{"compound": "ZrCu5Al7", "space_group": "Imm2", "method": "r²SCAN", "wavelength of the dip in R(λ) [nm]": 740, "R at the reflectance dip [%]": 56}
{"compound": "AgPbBr4", "space_group": "P2_1/c, No. 14", "method": "r²SCAN+rVV10", "wavelength of the dip in R(λ) [nm]": 580, "R at the reflectance dip [%]": 8}
{"compound": "HfTi2Ir3", "space_group": "P4/mmm, No. 123", "method": "r²SCAN", "wavelength of the dip in R(λ) [nm]": 720, "R at the reflectance dip [%]": 51}
{"compound": "ZrTaSn", "space_group": "P4/nmm, No. 129", "method": "r²SCAN", "wavelength of the dip in R(λ) [nm]": 440, "R at the reflectance dip [%]": 48}
{"compound": "Ni2RuPdAl4", "space_group": "R-3m, No. 166", "method": "r²SCAN", "wavelength of the dip in R(λ) [nm]": 400, "R at the reflectance dip [%]": 34}
{"compound": "YSnGe", "space_group": "Cmcm", "method": "r²SCAN", "wavelength of the dip in R(λ) [nm]": 460, "R at the reflectance dip [%]": 47}
{"compound": "ordered Hf0.5Ti0.5Sb0.5P0.5", "space_group": "P6_3mc, No. 186", "method": "r²SCAN", "wavelength of the dip in R(λ) [nm]": 490, "R at the reflectance dip [%]": 43}
{"compound": "Sc3NiPd", "space_group": "P2_1/m, No. 11", "method": "r²SCAN", "wavelength of the dip in R(λ) [nm]": 450, "R at the reflectance dip [%]": 39}
{"compound": "CaMn2C2", "space_group": "I4/mmm", "method": "r²SCAN", "wavelength of the dip in R(λ) [nm]": 410, "R at the reflectance dip [%]": 27}
{"compound": "Ir2NbGa", "space_group": "I4/mmm, No. 139", "method": "r²SCAN", "wavelength of the dip in R(λ) [nm]": 580, "R at the reflectance dip [%]": 51}
{"compound": "Cs3In2Cl7", "space_group": "I4/mmm", "method": "r²SCAN+rVV10", "wavelength of the dip in R(λ) [nm]": 650, "R at the reflectance dip [%]": 2}
{"compound": "Rh5Pd", "space_group": "Cmmm, No. 65", "method": "r²SCAN", "wavelength of the dip in R(λ) [nm]": 420, "R at the reflectance dip [%]": 76}
{"compound": "Ti6CO2", "space_group": "Pnnm, No. 58", "method": "r²SCAN", "wavelength of the dip in R(λ) [nm]": 400, "R at the reflectance dip [%]": 45}
{"compound": "SrPdPtAl5", "space_group": "Imm2, No. 44", "method": "r²SCAN", "wavelength of the dip in R(λ) [nm]": 560, "R at the reflectance dip [%]": 51}
{"compound": "Ca2PdAg", "space_group": "Fm-3m, No. 225", "method": "r²SCAN", "wavelength of the dip in R(λ) [nm]": 460, "R at the reflectance dip [%]": 44}
{"compound": "RhBi", "space_group": "Pnma", "method": "r²SCAN", "wavelength of the dip in R(λ) [nm]": 460, "R at the reflectance dip [%]": 47}